DFT results

According to r2SCAN, monoclinic PdInSn₂ (P2₁/m, No. 11) has an absorption of a small sphere in water (400 to 700 nm) of 10 μm²/μm³ and an absorption of a small sphere in water (700 to 1350 nm) of 3.1 μm²/μm³.
According to r2SCAN, Sc2Rh5GeB2 (P4/mbm) has an absorption of a small sphere in water (400 to 700 nm) of 13 μm²/μm³ and an absorption of a small sphere in water (700 to 1350 nm) of 5.0 μm²/μm³.
According to r2SCAN, rhombohedral Ag₃PdF₈ (R3̄m, No. 166) has an absorption of a small sphere in water (400 to 700 nm) of 21 μm²/μm³ and an absorption of a small sphere in water (700 to 1350 nm) of 8.3 μm²/μm³.
According to r2SCAN, rhombohedral Mg₇Pd (R3̄m, No. 166) has an absorption of a small sphere in water (400 to 700 nm) of 9.1 μm²/μm³ and an absorption of a small sphere in water (700 to 1350 nm) of 2.3 μm²/μm³.
At the r2SCAN level, Y2RhAu (Amm2) shows an absorption of a small sphere in water (400 to 700 nm) of 18 μm²/μm³ and an absorption of a small sphere in water (700 to 1350 nm) of 6.1 μm²/μm³.
According to r2SCAN, orthorhombic Mg₅NbRh₆ (Cmmm, No. 65) has an absorption of a small sphere in water (400 to 700 nm) of 15 μm²/μm³ and an absorption of a small sphere in water (700 to 1350 nm) of 6.1 μm²/μm³.
At the r2SCAN level, LaMg14Al (Amm2) shows an absorption of a small sphere in water (400 to 700 nm) of 8.6 μm²/μm³ and an absorption of a small sphere in water (700 to 1350 nm) of 2.0 μm²/μm³.
According to r2SCAN, tetragonal Ca₂Ni₃PdSb₄ (P4̄m2, No. 115) has an absorption of a small sphere in water (400 to 700 nm) of 24 μm²/μm³ and an absorption of a small sphere in water (700 to 1350 nm) of 7.3 μm²/μm³.
According to r2SCAN, tetragonal Sr₂PtZn₄Ge₃ (P4̄m2, No. 115) has an absorption of a small sphere in water (400 to 700 nm) of 13 μm²/μm³ and an absorption of a small sphere in water (700 to 1350 nm) of 7.4 μm²/μm³.
According to r2SCAN, orthorhombic BaAg₃Zn₂ (Cmcm, No. 63) has an absorption of a small sphere in water (400 to 700 nm) of 25 μm²/μm³ and an absorption of a small sphere in water (700 to 1350 nm) of 3.8 μm²/μm³.
According to r2SCAN, Ti2CAs (P63/mmc) has an absorption of a small sphere in water (400 to 700 nm) of 13 μm²/μm³ and an absorption of a small sphere in water (700 to 1350 nm) of 6.0 μm²/μm³.
According to r2SCAN, BaPd3Al2 (P6/mmm) has an absorption of a small sphere in water (400 to 700 nm) of 31 μm²/μm³ and an absorption of a small sphere in water (700 to 1350 nm) of 4.5 μm²/μm³.
At the r2SCAN level, La3Pd2In3 (P-62m) shows an absorption of a small sphere in water (400 to 700 nm) of 21 μm²/μm³ and an absorption of a small sphere in water (700 to 1350 nm) of 5.3 μm²/μm³.
At the r²SCAN+rVV10 level, monoclinic In₃Te₂Se₂ (C2/m, No. 12) shows an absorption of a small sphere in water (400 to 700 nm) of 8.8 μm²/μm³ and an absorption of a small sphere in water (700 to 1350 nm) of 8.0 μm²/μm³.
According to r2SCAN, tetragonal Mg₃Ag₄Al (I4/mmm, No. 139) has an absorption of a small sphere in water (400 to 700 nm) of 11 μm²/μm³ and an absorption of a small sphere in water (700 to 1350 nm) of 5.1 μm²/μm³.
At the r2SCAN level, U4Re7Si6 (Im-3m) shows an absorption of a small sphere in water (400 to 700 nm) of 9.5 μm²/μm³ and an absorption of a small sphere in water (700 to 1350 nm) of 3.0 μm²/μm³.